r2SCAN with HSE06 band edges gives N on O's site in Bi6HfO8(PO4)2 [C2] (site 2b at 0 0.76 0.5) (remark: further charges may be stable) a zero-phonon line for electron capture in charge state 0 of 2.90 eV, a lattice relaxation energy for electron capture by the 0 charge state of 0.78 eV, an avg. phonon energy (e⁻ capture at q = 0) of 48 meV, a S (Huang–Rhys, lower bound) for e⁻ capture at q = 0 of 16.1 and a peak emission energy Eem for electron capture at charge 0 (if radiative) of 2.13 eV.

r2SCAN with HSE06 band edges predicts that interstitial Ge in chalcopyrite ZnGeAs2 [I-42d] has a zero-phonon line for electron capture in charge state +1 of 0.54 eV and a lattice relaxation energy for electron capture by the +1 charge state of 0.69 eV.

r2SCAN with HSE06 band edges predicts that the point defect V_Ce in stetindite (cerium(IV) silicate) has a zero-phonon line for electron capture in charge state 0 of 1.85 eV and a classical barrier for electron capture by multiphonon emission at a center of charge 0 of 0.17 eV.

DD-RSH-CAM gives interstitial Al in B-Ta2O5 [C2/c] a ZPL position for hole capture by a center of charge +2 of 4.72 eV, a reorganization energy for hole capture by the q = +2 defect of 1.02 eV, a mean energy of the phonons coupled to hole capture by a centre of charge +2 of 88 meV, a lower bound on the HR factor for hole capture at charge +2 of 11.7, a classical nonradiative hole-trapping barrier (defect charge +2 before capture) of 3.35 eV and a peak photon energy emitted if hole capture by the +2 charge state is radiative of 3.70 eV.

r2SCAN with HSE06 band edges gives the point defect V_Zr in antiferroelectric lead zirconate (remark: further charges may be stable; The perfect crystal gains by a distortion that a defect or a carrier set off in another calculation, so it is probably unstable at 0 K, and these numbers are for the undistorted form) a zero-phonon line for electron capture in charge state +4 of 3.23 eV, an avg. phonon energy (e⁻ capture at q = +4) of 33 meV and a full width at half maximum of the emission band at room temperature for electron capture at charge +4 of 0.69 eV.

HSE06 gives the point defect Cr_Li in Li4TaNb3O12 [R3] (at (0, 0, 0.5), Wyckoff 3a) (remark: further charges may be stable) a zero-phonon line for electron capture in charge state +3 of 3.61 eV, a lattice relaxation energy for electron capture by the +3 charge state of 1.15 eV, an avg. phonon energy (e⁻ capture at q = +3) of 81 meV, a S (Huang–Rhys, lower bound) for e⁻ capture at q = +3 of 14.2, a classical barrier for electron capture by multiphonon emission at a center of charge +3 of 1.32 eV and a peak emission energy Eem for electron capture at charge +3 (if radiative) of 2.46 eV.

r2SCAN with HSE06 band edges predicts that F on O's site in Ba3MgTa2O9 [P-3m1] (site 6i at 0.17 0.83 0.68) (remark: further charges may be stable) has a ZPL position for hole capture by a center of charge 0 of 4.36 eV, a reorganization energy for hole capture by the q = 0 defect of 0.89 eV, a mean energy of the phonons coupled to hole capture by a centre of charge 0 of 79 meV, a lower bound on the HR factor for hole capture at charge 0 of 11.2, a classical nonradiative hole-trapping barrier (defect charge 0 before capture) of 3.38 eV and a peak photon energy emitted if hole capture by the 0 charge state is radiative of 3.47 eV.

r2SCAN with HSE06 band edges gives the point defect As_Ge in Sr2GeO4 (strontium orthogermanate) [P21/c] a ZPL position for hole capture by a center of charge -1 of 3.59 eV, a reorganization energy for hole capture by the q = -1 defect of 2.01 eV, a mean energy of the phonons coupled to hole capture by a centre of charge -1 of 38 meV, a lower bound on the HR factor for hole capture at charge -1 of 52.3 and a peak photon energy emitted if hole capture by the -1 charge state is radiative of 1.58 eV.

r2SCAN with HSE06 band edges predicts that the point defect Nd_Na in Rb2NaAl6F21 [C2] (remark: further charges may be stable; By its imaginary polar vibration the perfect crystal would distort at 0 K, and these numbers are for the undistorted form) has a ZPL position for hole capture by a center of charge +1 of 7.80 eV, a reorganization energy for hole capture by the q = +1 defect of 1.48 eV, a mean energy of the phonons coupled to hole capture by a centre of charge +1 of 60 meV, a lower bound on the HR factor for hole capture at charge +1 of 24.7, a classical nonradiative hole-trapping barrier (defect charge +1 before capture) of 6.77 eV and a peak photon energy emitted if hole capture by the +1 charge state is radiative of 6.32 eV.

r2SCAN with HSE06 band edges gives the point defect V_O in Bi6Ti3TeO18 [P1] (at (0.39, 0.04, 0.91), Wyckoff 1a) (remark: further charges may be stable) a ZPL position for hole capture by a center of charge 0 of 3.15 eV, a reorganization energy for hole capture by the q = 0 defect of 1.11 eV, a mean energy of the phonons coupled to hole capture by a centre of charge 0 of 33 meV, a classical nonradiative hole-trapping barrier (defect charge 0 before capture) of 0.93 eV, a peak photon energy emitted if hole capture by the 0 charge state is radiative of 2.03 eV and a full width at half maximum of the emission band at room temperature for hole capture at charge 0 of 0.60 eV.

r2SCAN with HSE06 band edges predicts that Na on Pb's site in NaPbB5O9 [P21/c] (remark: further charges may be stable) has a zero-phonon line for electron capture in charge state 0 of 3.88 eV, a lattice relaxation energy for electron capture by the 0 charge state of 1.44 eV, an avg. phonon energy (e⁻ capture at q = 0) of 110 meV, a classical barrier for electron capture by multiphonon emission at a center of charge 0 of 1.03 eV, a peak emission energy Eem for electron capture at charge 0 (if radiative) of 2.44 eV and a full width at half maximum of the emission band at room temperature for electron capture at charge 0 of 0.95 eV.

r2SCAN with HSE06 band edges gives the point defect Re_Si in 3C-silicon carbide a zero-phonon line for electron capture in charge state +2 of 1.75 eV, a lattice relaxation energy for electron capture by the +2 charge state of 0.32 eV, an avg. phonon energy (e⁻ capture at q = +2) of 96 meV, a S (Huang–Rhys, lower bound) for e⁻ capture at q = +2 of 3.3, a classical barrier for electron capture by multiphonon emission at a center of charge +2 of 1.63 eV and a peak emission energy Eem for electron capture at charge +2 (if radiative) of 1.43 eV.

r2SCAN+rVV10 with HSE06 band edges gives the point defect Mn_Sn in K2Au2SnS4 [P-1] a zero-phonon line for electron capture in charge state 0 of 1.47 eV.

r2SCAN+rVV10 with HSE06 band edges gives the point defect As_Ga in Ga4SbAs3 [P-43m] (remark: further charges may be stable) a ZPL position for hole capture by a center of charge 0 of 0.44 eV, a reorganization energy for hole capture by the q = 0 defect of 0.11 eV, a mean energy of the phonons coupled to hole capture by a centre of charge 0 of 21 meV, a lower bound on the HR factor for hole capture at charge 0 of 5.4, a classical nonradiative hole-trapping barrier (defect charge 0 before capture) of 0.25 eV and a peak photon energy emitted if hole capture by the 0 charge state is radiative of 0.33 eV.

r2SCAN with HSE06 band edges predicts that the point defect Sb_Al in BaAl2Sb2O7 [R32] (remark: further charges may be stable) has a zero-phonon line for electron capture in charge state +1 of 2.94 eV, a lattice relaxation energy for electron capture by the +1 charge state of 1.12 eV, an avg. phonon energy (e⁻ capture at q = +1) of 63 meV, a S (Huang–Rhys, lower bound) for e⁻ capture at q = +1 of 17.9, a classical barrier for electron capture by multiphonon emission at a center of charge +1 of 0.73 eV and a peak emission energy Eem for electron capture at charge +1 (if radiative) of 1.82 eV.

r2SCAN+rVV10 with HSE06 band edges predicts that Te on Sb's site in BiSb7Te12 [C2/m] (site 4i at 0.39 0 0.19) (remark: further charges may be stable) has a ZPL position for hole capture by a center of charge -1 of 0.27 eV, a reorganization energy for hole capture by the q = -1 defect of 0.12 eV, a mean energy of the phonons coupled to hole capture by a centre of charge -1 of 13 meV, a lower bound on the HR factor for hole capture at charge -1 of 9.7 and a classical nonradiative hole-trapping barrier (defect charge -1 before capture) of 0.05 eV.

r2SCAN+rVV10 with HSE06 band edges gives interstitial H in YAgTe2 [P-421m] a ZPL position for hole capture by a center of charge 0 of 0.77 eV and a reorganization energy for hole capture by the q = 0 defect of 0.67 eV.

r2SCAN with HSE06 band edges gives the point defect Si_V in Mg2VN3 [Cmc21] (remark: further charges may be stable) a zero-phonon line for electron capture in charge state 0 of 2.19 eV, a lattice relaxation energy for electron capture by the 0 charge state of 0.55 eV, an avg. phonon energy (e⁻ capture at q = 0) of 71 meV, a S (Huang–Rhys, lower bound) for e⁻ capture at q = 0 of 7.8, a classical barrier for electron capture by multiphonon emission at a center of charge 0 of 1.21 eV and a peak emission energy Eem for electron capture at charge 0 (if radiative) of 1.63 eV.

r2SCAN with HSE06 band edges predicts that the point defect N_O in LiTaO3 (lithium tantalate) [Pnma] (crystallographic site 8d, x/a = 0.2, y/b = 0.6, z/c = 0.71) has a zero-phonon line for electron capture in charge state 0 of 2.43 eV and an avg. phonon energy (e⁻ capture at q = 0) of 61 meV.

r2SCAN with HSE06 band edges gives the point defect O_i in Ca2SnO4 (calcium orthostannate) [Pbam] a ZPL position for hole capture by a center of charge -2 of 2.68 eV, a reorganization energy for hole capture by the q = -2 defect of 1.09 eV, a mean energy of the phonons coupled to hole capture by a centre of charge -2 of 46 meV, a lower bound on the HR factor for hole capture at charge -2 of 23.9, a classical nonradiative hole-trapping barrier (defect charge -2 before capture) of 0.58 eV and a peak photon energy emitted if hole capture by the -2 charge state is radiative of 1.59 eV.

r2SCAN with HSE06 band edges predicts that F on Se's site in CdGa4As4Se [R3m] (remark: further charges may be stable) has a ZPL position for hole capture by a center of charge -1 of 0.61 eV, a reorganization energy for hole capture by the q = -1 defect of 0.22 eV, a mean energy of the phonons coupled to hole capture by a centre of charge -1 of 22 meV, a lower bound on the HR factor for hole capture at charge -1 of 10.3, a classical nonradiative hole-trapping barrier (defect charge -1 before capture) of 0.17 eV and a peak photon energy emitted if hole capture by the -1 charge state is radiative of 0.39 eV.

r2SCAN with HSE06 band edges predicts that the point defect V_Sr in SrSnTeO6 [P312] has a zero-phonon line for electron capture in charge state -1 of 2.87 eV, a lattice relaxation energy for electron capture by the -1 charge state of 1.24 eV, an avg. phonon energy (e⁻ capture at q = -1) of 60 meV, a S (Huang–Rhys, lower bound) for e⁻ capture at q = -1 of 20.8, a classical barrier for electron capture by multiphonon emission at a center of charge -1 of 0.54 eV and a peak emission energy Eem for electron capture at charge -1 (if radiative) of 1.63 eV.

r2SCAN with HSE06 band edges gives the point defect Si_i in chalcopyrite magnesium silicon phosphide [I-42d] (remark: further charges may be stable) a zero-phonon line for electron capture in charge state +2 of 1.08 eV, a lattice relaxation energy for electron capture by the +2 charge state of 0.62 eV, an avg. phonon energy (e⁻ capture at q = +2) of 19 meV, a S (Huang–Rhys, lower bound) for e⁻ capture at q = +2 of 33.0, a classical barrier for electron capture by multiphonon emission at a center of charge +2 of 0.09 eV and a peak emission energy Eem for electron capture at charge +2 (if radiative) of 0.46 eV.

r2SCAN with HSE06 band edges predicts that the point defect As_Ge in Ge(SeO3)2 [P21/c] has a ZPL position for hole capture by a center of charge -1 of 3.43 eV, a reorganization energy for hole capture by the q = -1 defect of 1.17 eV, a mean energy of the phonons coupled to hole capture by a centre of charge -1 of 64 meV, a lower bound on the HR factor for hole capture at charge -1 of 18.3, a classical nonradiative hole-trapping barrier (defect charge -1 before capture) of 1.08 eV and a peak photon energy emitted if hole capture by the -1 charge state is radiative of 2.25 eV.